First-principles data

Within r²SCAN+rVV10, hexagonal CmHBr2 (P63/mmc, hexagonal) is found to have an rms vibrational amplitude of curium atoms along a single axis at 0 K of 0.030 Å, a per-axis rms displacement of H atoms from equilibrium at 0 K of 0.131 Å and a per-axis rms displacement of Br atoms from equilibrium at 0 K of 0.045 Å. Within r²SCAN, tetragonal Na3RuH7 (P42/mnm, tetragonal) is found to have a per-axis rms displacement of Na atoms from equilibrium at 0 K of 0.076 Å, a per-axis rms displacement of Ru atoms from equilibrium at 0 K of 0.040 Å and a per-axis rms displacement of H atoms from equilibrium at 0 K of 0.151 Å. Within r²SCAN+U, monoclinic Bi2CoMnO6 (C2/c, monoclinic) is found to have a per-axis rms displacement of Bi atoms from equilibrium at 0 K of 0.032 Å, a per-axis rms displacement of Co atoms from equilibrium at 0 K of 0.040 Å, a per-axis rms displacement of Mn atoms from equilibrium at 0 K of 0.035 Å and a per-axis rms displacement of O atoms from equilibrium at 0 K of 0.058 Å. triclinic ordered Hf0.5Ti0.5O2 (P1, triclinic) was studied in r²SCAN, where its per-axis rms displacement of Hf atoms from equilibrium at 0 K equals 0.029 Å, its per-axis rms displacement of Ti atoms from equilibrium at 0 K equals 0.039 Å and its per-axis rms displacement of O atoms from equilibrium at 0 K equals 0.054 Å. Within r²SCAN+U, orthorhombic DyNi(SO4)(OH)3 (Pnma, orthorhombic) is found to have a per-axis rms displacement of Dy atoms from equilibrium at 0 K of 0.034 Å, a per-axis rms displacement of Ni atoms from equilibrium at 0 K of 0.040 Å, a per-axis rms displacement of H atoms from equilibrium at 0 K of 0.129 Å, a per-axis rms displacement of S atoms from equilibrium at 0 K of 0.041 Å and a per-axis rms displacement of O atoms from equilibrium at 0 K of 0.060 Å. Within r²SCAN+rVV10, orthorhombic SrCaZnBi2 (Cmc21, orthorhombic) is found to have a per-axis rms displacement of Sr atoms from equilibrium at 0 K of 0.050 Å, a per-axis rms displacement of Ca atoms from equilibrium at 0 K of 0.053 Å, a per-axis rms displacement of Zn atoms from equilibrium at 0 K of 0.051 Å and a per-axis rms displacement of Bi atoms from equilibrium at 0 K of 0.036 Å. orthorhombic LiMnFeO4 (Imma, orthorhombic) was studied in r²SCAN+U, where its per-axis rms displacement of Li atoms from equilibrium at 0 K equals 0.081 Å, its per-axis rms displacement of Mn atoms from equilibrium at 0 K equals 0.035 Å, its per-axis rms displacement of Fe atoms from equilibrium at 0 K equals 0.040 Å and its per-axis rms displacement of O atoms from equilibrium at 0 K equals 0.051 Å. Within r²SCAN+U, monoclinic Ba3CaMo2O9 (C2, monoclinic) is found to have a per-axis rms displacement of Ba atoms from equilibrium at 0 K of 0.038 Å, a per-axis rms displacement of Ca atoms from equilibrium at 0 K of 0.042 Å, a per-axis rms displacement of Mo atoms from equilibrium at 0 K of 0.031 Å and a per-axis rms displacement of O atoms from equilibrium at 0 K of 0.063 Å. Within r²SCAN+rVV10, tetragonal CdIn2SiAs4 (I-42m, tetragonal) is found to have a per-axis rms displacement of Cd atoms from equilibrium at 0 K of 0.046 Å, a per-axis rms displacement of In atoms from equilibrium at 0 K of 0.042 Å, a per-axis rms displacement of Si atoms from equilibrium at 0 K of 0.049 Å and a per-axis rms displacement of As atoms from equilibrium at 0 K of 0.042 Å. Within r²SCAN+rVV10, hexagonal ordered Ba0.25Ca0.75Te (P63/mmc, hexagonal) is found to have a per-axis rms displacement of Ba atoms from equilibrium at 0 K of 0.040 Å, a per-axis rms displacement of Ca atoms from equilibrium at 0 K of 0.055 Å and a per-axis rms displacement of Te atoms from equilibrium at 0 K of 0.041 Å. Within r²SCAN, orthorhombic Rb2Pd3S4 (Fddd, orthorhombic) is found to have a per-axis rms displacement of Rb atoms from equilibrium at 0 K of 0.059 Å, a per-axis rms displacement of Pd atoms from equilibrium at 0 K of 0.041 Å and a per-axis rms displacement of S atoms from equilibrium at 0 K of 0.054 Å. Within r²SCAN, trigonal SrAlIO6 (P-31c, trigonal) is found to have a per-axis rms displacement of Sr atoms from equilibrium at 0 K of 0.041 Å, a per-axis rms displacement of Al atoms from equilibrium at 0 K of 0.044 Å, a per-axis rms displacement of I atoms from equilibrium at 0 K of 0.029 Å and a per-axis rms displacement of O atoms from equilibrium at 0 K of 0.054 Å. Within r²SCAN, orthorhombic Gd3OsO7 (Amm2, orthorhombic) is found to have a per-axis rms displacement of Gd atoms from equilibrium at 0 K of 0.033 Å, a per-axis rms displacement of Os atoms from equilibrium at 0 K of 0.026 Å and a per-axis rms displacement of O atoms from equilibrium at 0 K of 0.059 Å. tetragonal KMgAs (P4/nmm, tetragonal) was studied in r²SCAN+rVV10, where its per-axis rms displacement of K atoms from equilibrium at 0 K equals 0.064 Å, its per-axis rms displacement of Mg atoms from equilibrium at 0 K equals 0.058 Å and its per-axis rms displacement of As atoms from equilibrium at 0 K equals 0.044 Å. Within r²SCAN, rock-salt MgSe (Fm-3m) is found to have a per-axis rms displacement of Mg atoms from equilibrium at 0 K of 0.062 Å and a per-axis rms displacement of Se atoms from equilibrium at 0 K of 0.042 Å. Within r²SCAN, GaHf3N2 (P63/mmc) is found to have a per-axis rms displacement of Ga atoms from equilibrium at 0 K of 0.045 Å, a per-axis rms displacement of Hf atoms from equilibrium at 0 K of 0.027 Å and a per-axis rms displacement of N atoms from equilibrium at 0 K of 0.050 Å. CuGeO3 (C2/m) was studied in r²SCAN+rVV10, where its per-axis rms displacement of Cu atoms from equilibrium at 0 K equals 0.041 Å, its per-axis rms displacement of Ge atoms from equilibrium at 0 K equals 0.037 Å and its per-axis rms displacement of O atoms from equilibrium at 0 K equals 0.055 Å. La3In5S12 (Ia-3d) was studied in r²SCAN+rVV10, where its per-axis rms displacement of La atoms from equilibrium at 0 K equals 0.039 Å, its per-axis rms displacement of In atoms from equilibrium at 0 K equals 0.041 Å and its per-axis rms displacement of S atoms from equilibrium at 0 K equals 0.053 Å. Within r²SCAN, CaAl2P2 (P63/mmc) is found to have a per-axis rms displacement of Ca atoms from equilibrium at 0 K of 0.051 Å, a per-axis rms displacement of Al atoms from equilibrium at 0 K of 0.053 Å and a per-axis rms displacement of P atoms from equilibrium at 0 K of 0.050 Å. BiMgMnO6 (P-1) was studied in r²SCAN, where its per-axis rms displacement of Bi atoms from equilibrium at 0 K equals 0.030 Å, its per-axis rms displacement of Mg atoms from equilibrium at 0 K equals 0.055 Å, its per-axis rms displacement of Mn atoms from equilibrium at 0 K equals 0.037 Å and its per-axis rms displacement of O atoms from equilibrium at 0 K equals 0.056 Å. Within r²SCAN, NaCl-type indium phosphide is found to have a per-axis rms displacement of In atoms from equilibrium at 0 K of 0.041 Å and a per-axis rms displacement of P atoms from equilibrium at 0 K of 0.058 Å. Sr4Te3Se (P2/c) was studied in r²SCAN+rVV10, where its per-axis rms displacement of Sr atoms from equilibrium at 0 K equals 0.045 Å, its per-axis rms displacement of Te atoms from equilibrium at 0 K equals 0.040 Å and its per-axis rms displacement of Se atoms from equilibrium at 0 K equals 0.046 Å. Within r²SCAN, tetragonal BaMg2Hf2O7 (I4/mmm, tetragonal) is found to have a per-axis rms displacement of Ba atoms from equilibrium at 0 K of 0.038 Å, a per-axis rms displacement of Mg atoms from equilibrium at 0 K of 0.050 Å, a per-axis rms displacement of Hf atoms from equilibrium at 0 K of 0.027 Å and a per-axis rms displacement of O atoms from equilibrium at 0 K of 0.057 Å. Within r²SCAN, monoclinic Sr2PtSbO6 (C2/m, monoclinic) is found to have a per-axis rms displacement of Sr atoms from equilibrium at 0 K of 0.041 Å, a per-axis rms displacement of Pt atoms from equilibrium at 0 K of 0.028 Å, a per-axis rms displacement of Sb atoms from equilibrium at 0 K of 0.030 Å and a per-axis rms displacement of O atoms from equilibrium at 0 K of 0.057 Å.